Li4Np3Se8 [R-3m]; r²SCAN+rVV10; volume of the conventional unit cell (hexagonal axes) 1161 Å³; number of atoms in the cell 45
TaAl [P63/mmc]; PET-MAD-S 1.6 (machine-learned potential); volume of the conventional unit cell 66.75 Å³; number of atoms in the cell 4
stannite Cu2HgSnSe4; N12; volume of the unit cell 392.3 Å³; number of formula units Z 2
AgTaO3 [C2/m]; CHGNet 0.3.0 (machine-learned potential); unit cell volume 280.9 Å³; number of formula units Z 4
CrCo2Ni9 [P4/mmm]; DFT (LDA); volume of the unit cell (12 atoms) 121.3 Å³
Be3ZnSTe3 [R3m]; DFT-HSE06; unit-cell volume (hexagonal axes, 24 atoms) 520.1 Å³
titanium tritelluride [P2_1/m]; r²SCAN+rVV10; cell volume V 218.0 Å³; number of formula units Z 2
Ga4B2N3P3 [P3m1]; DFT (LDA); volume of the unit cell (Z = 1) 152.7 Å³